{"formula": "V₇Ge", "sg": "No. 200", "xc": "r2SCAN", "real part of the dielectric function at 633 nm": -3.3, "Im(ε) at 633 nm": 32}
{"formula": "CrNiPt2", "sg": "I4/mmm", "xc": "r2SCAN", "imaginary dielectric function ε2 (interband only) at 3 eV": 16, "imaginary dielectric function ε2 (interband only) at 5 eV": 6.4}
{"formula": "CaMg5La4", "sg": "P2/m", "xc": "PBEsol", "average volume per atom [Å3/atom]": 29}
{"formula": "AlAuLu", "sg": "No. 189", "xc": "r2SCAN", "imaginary dielectric function ε2 (interband only) at 3 eV": 14, "imaginary dielectric function ε2 (interband only) at 5 eV": 7.1}
{"formula": "amorphous Sb35Ge13S36Se16", "xc": "r²SCAN with HSE06's shift", "remark": "a learned potential made the glass", "RI at 1550 nm": 3.162}
{"formula": "CdSe", "sg": "No. 154", "xc": "vdW-DF-cx", "total magnetic moment per atom [μB/atom]": 0.0}
{"formula": "Sn₃CrSe₆", "sg": "No. 146", "case": "(10-11) surface plane, terminated by a half-occupied layer of Se, with Sn beneath", "xc": "r²SCAN+rVV10", "work function [eV]": 5.1}
{"formula": "GaPd₃Li", "sg": "No. 63", "xc": "r2SCAN", "principal component of the electric field gradient at the lithium site [×10²¹ V/m²]": -0.03, "principal component of the electric field gradient at the gallium site [×10²¹ V/m²]": -0.48, "EFG asymmetry (Ga)": 0.32, "absolute value of eQV_zz/h at the gallium nucleus [MHz]": 2.00, "highest pure quadrupole resonance frequency of gallium [MHz]": 1.02}
{"formula": "ZnIr₂Ba", "sg": "No. 160", "xc": "r2SCAN", "real part of the dielectric function at 633 nm": 3.7, "Im(ε) at 633 nm": 11}
{"formula": "KLiF2", "sg": "C2/m", "xc": "HSE06+BSE", "Eb (lowest direct exciton) [eV]": 1.927, "EX (lowest bright state) [eV]": 6.290, "589 nm refractive index with excitonic contributions included": 1.459}
{"formula": "Sc3Mg4Al", "sg": "Immm", "xc": "r2SCAN", "stiffness coefficient c44 [GPa]": 14.2, "stiffness coefficient c55 [GPa]": 53.5, "stiffness coefficient c66 [GPa]": 61.2}
{"formula": "WPtSrO₆", "sg": "No. 149", "xc": "r2SCAN", "Fröhlich α (electrons)": 4.62, "electron polaron stabilization energy [meV]": 242, "hole Fröhlich coupling constant": 3.28, "h⁺ polaron binding energy [meV]": 173, "polaron-renormalized hole effective mass [m0]": 3.3}
{"formula": "Zn₂CuLa", "sg": "No. 160", "xc": "vdW-DF-C09", "average volume per atom [Å3/atom]": 19}
{"formula": "chlorspodiosite (Ca₂PO₄Cl)", "case": "conduction electrons", "xc": "HSE06 with spin–orbit coupling", "thermopower at 300 K for a doping level of 1e+18 cm⁻³ [μV/K]": -405, "thermopower at 300 K for a doping level of 1e+19 cm⁻³ [μV/K]": -214, "thermopower at 300 K for a doping level of 1e+20 cm⁻³ [μV/K]": -70}
{"formula": "Bi₂Ba₃O₇", "sg": "No. 139", "xc": "r2SCAN", "unscreened free-carrier plasma energy ħω_p [eV]": 2.89, "minimum unscreened ħω_p over polarizations [eV]": 0.07, "lowest volume plasmon energy Ep [eV]": 1.61, "onset of interband transitions [eV]": 2.74, "transparency bandwidth above the plasmon resonance [eV]": 1.13, "solar absorptivity of the opaque material [%]": 62}
{"formula": "Ge₃Te₂Se", "sg": "No. 59", "case": "positive charge carriers (holes)", "xc": "HSE06 with spin–orbit coupling", "max. power factor/τ (Seebeck magnitude ≥ 100 μV/K, T = 300 K) [×10¹⁰ W/(m K² s)]": 9.4, "max. power factor/τ (Seebeck magnitude ≥ 100 μV/K, T = 600 K) [×10¹⁰ W/(m K² s)]": 64}
{"formula": "Ca6Pt2In", "sg": "Immm", "xc": "r2SCAN", "DOS(EF) (with SOC) [per eV per atom]": 0.61}
{"formula": "Tl4Sn5Sb8Se24", "sg": "C2/m", "xc": "r²SCAN+rVV10", "N(EF) [per eV per atom]": 0.087}
{"formula": "Pb₃Sc₅", "sg": "No. 193", "xc": "r2SCAN", "imaginary dielectric function ε2 (interband only) at 3 eV": 9.2, "imaginary dielectric function ε2 (interband only) at 5 eV": 13}
{"formula": "Ga₂MgBa₅", "sg": "No. 140", "xc": "r2SCAN", "average Ba Bader charge [e]": 0.93, "average Mg Bader charge [e]": -1.71, "average Ga Bader charge [e]": -1.48}
{"formula": "orthorhombic SiS₂", "case": "T/K = 300", "xc": "r²SCAN+rVV10", "a-axis phonon thermal conductivity κph [W/m·K]": 1.1, "b-direction phonon thermal conductivity kph [W/m·K]": 1.2, "phonon thermal conductivity parallel to c [W/m·K]": 35}
{"formula": "MgCdTe2", "sg": "R3m", "case": "interstitial H, in the growth that favours it most", "xc": "r²SCAN+rVV10 with HSE06 band edges", "midgap formation energy [eV]": 2.03}
{"formula": "Am₃PbI₈", "sg": "No. 156", "xc": "HSE06", "theoretical bandgap energy [eV]": 1.5}
{"formula": "Cd3HgZn3Te7", "sg": "R3m", "xc": "PBEsol", "remark": "without LO-TO splitting", "highest Γ-point phonon frequency [cm⁻¹]": 191}